{"formula": "Sr3Ag3Au8", "sg": "Immm", "xc": "r²SCAN", "ρλ along the worst axis [×10⁻¹⁶ Ω m²]": 31.5}
{"formula": "Ca2Rh3ZnGe4", "sg": "P-4m2", "xc": "r²SCAN", "ρλ along the worst axis [×10⁻¹⁶ Ω m²]": 22.1}
{"formula": "tetragonal As3O2Sc4Sr2", "sg": "I4/mmm, No. 139", "xc": "r²SCAN", "ρλ along the worst axis [×10⁻¹⁶ Ω m²]": 261}
{"formula": "Ag2Zn9Ga", "sg": "P4/mmm", "xc": "r²SCAN", "ρλ along the worst axis [×10⁻¹⁶ Ω m²]": 11.0}
{"formula": "orthorhombic BaIn4Pd", "sg": "Pmma, No. 51", "xc": "r²SCAN", "ρλ along the worst axis [×10⁻¹⁶ Ω m²]": 26.6}
{"formula": "orthorhombic Co3LaY", "sg": "Cmcm, No. 63", "xc": "r²SCAN", "ρλ along the worst axis [×10⁻¹⁶ Ω m²]": 104}
{"formula": "hexagonal Al3Ge2Sr3Zn", "sg": "P-62m, No. 189", "xc": "r²SCAN", "ρλ along the worst axis [×10⁻¹⁶ Ω m²]": 31.6}
{"formula": "triclinic CaLa2Y6", "sg": "P-1, No. 2", "xc": "r²SCAN", "ρλ along the worst axis [×10⁻¹⁶ Ω m²]": 71.7}
{"formula": "orthorhombic CuPd3Sr4", "sg": "Pmm2, No. 25", "xc": "r²SCAN", "ρλ along the worst axis [×10⁻¹⁶ Ω m²]": 32.1}
{"formula": "tetragonal Ag2Cu", "sg": "P4/nmm, No. 129", "xc": "r²SCAN", "ρλ along the worst axis [×10⁻¹⁶ Ω m²]": 9.25}
{"formula": "orthorhombic Al6Mn6Y", "sg": "Imm2, No. 44", "xc": "r²SCAN", "ρλ along the worst axis [×10⁻¹⁶ Ω m²]": 40.4}
{"formula": "MgZrZn10", "sg": "Pmmm", "xc": "r²SCAN", "ρλ along the worst axis [×10⁻¹⁶ Ω m²]": 27.1}
{"formula": "LaPd2", "sg": "P6/mmm", "xc": "r²SCAN", "ρλ along the worst axis [×10⁻¹⁶ Ω m²]": 29.1}
{"formula": "orthorhombic B4LuTa", "sg": "Immm, No. 71", "xc": "r²SCAN", "ρλ along the worst axis [×10⁻¹⁶ Ω m²]": 22.2}
{"formula": "orthorhombic Au6BaBi2", "sg": "Immm, No. 71", "xc": "r2SCAN+rVV10", "ρλ along the worst axis [×10⁻¹⁶ Ω m²]": 29.6}
{"formula": "monoclinic Ac4Br2PtRh", "sg": "P2/m, No. 10", "xc": "r2SCAN+rVV10", "ρλ along the worst axis [×10⁻¹⁶ Ω m²]": 198}
{"formula": "tetragonal CrNi12Si3", "sg": "P4/mmm, No. 123", "xc": "r²SCAN", "ρλ along the worst axis [×10⁻¹⁶ Ω m²]": 38.4, "degree of spin polarization of the current [%]": 18}
{"formula": "tetragonal BaFe2P2", "sg": "I4/mmm, No. 139", "xc": "r²SCAN", "ρλ along the worst axis [×10⁻¹⁶ Ω m²]": 104}
{"formula": "tetragonal Cu2Pt9Ta", "sg": "P4/mmm, No. 123", "xc": "r²SCAN", "ρλ along the worst axis [×10⁻¹⁶ Ω m²]": 12.5}
{"formula": "hexagonal Ca3CuGa3Si2", "sg": "P-62m, No. 189", "xc": "r²SCAN", "ρλ along the worst axis [×10⁻¹⁶ Ω m²]": 36.1}
{"formula": "orthorhombic AgCa3In2", "sg": "Cmmm, No. 65", "xc": "r²SCAN", "ρλ along the worst axis [×10⁻¹⁶ Ω m²]": 15.4}
{"formula": "Y6AsN2S2", "sg": "C2/m", "xc": "r²SCAN", "ρλ along the worst axis [×10⁻¹⁶ Ω m²]": 32.4}
{"formula": "Au7Zn2Al2", "sg": "Imm2", "xc": "r²SCAN", "ρλ along the worst axis [×10⁻¹⁶ Ω m²]": 15.8}
{"formula": "monoclinic AuRhSb6", "sg": "C2/m, No. 12", "xc": "r2SCAN+rVV10", "ρλ along the worst axis [×10⁻¹⁶ Ω m²]": 28.1}
{"formula": "Fe3ZnAl4", "sg": "P4/mmm", "xc": "r²SCAN", "ρλ along the worst axis [×10⁻¹⁶ Ω m²]": 17.8, "degree of spin polarization of the current [%]": -25}
{"formula": "Mn3Fe2", "sg": "R-3m", "xc": "r²SCAN", "ρλ along the worst axis [×10⁻¹⁶ Ω m²]": 36.1}
{"formula": "tetragonal MgPt5Ta4", "sg": "P4/mmm, No. 123", "xc": "r²SCAN", "ρλ along the worst axis [×10⁻¹⁶ Ω m²]": 30.1}
{"formula": "SrMg6Cu6", "sg": "Immm", "xc": "r²SCAN", "ρλ along the worst axis [×10⁻¹⁶ Ω m²]": 13.1}
{"formula": "Y5Ag4Al", "sg": "P4/mmm", "xc": "r²SCAN", "ρλ along the worst axis [×10⁻¹⁶ Ω m²]": 33.5}
{"formula": "monoclinic Ir4La8Pt", "sg": "C2/m, No. 12", "xc": "r²SCAN", "ρλ along the worst axis [×10⁻¹⁶ Ω m²]": 30.4, "degree of spin polarization of the current [%]": 16}
{"formula": "orthorhombic AsLa4P2S", "sg": "Imma, No. 74", "xc": "r2SCAN+rVV10", "ρλ along the worst axis [×10⁻¹⁶ Ω m²]": 30.5}
{"formula": "LaSc2NiRh2Sn3", "sg": "Amm2", "xc": "r²SCAN", "ρλ along the worst axis [×10⁻¹⁶ Ω m²]": 47.9}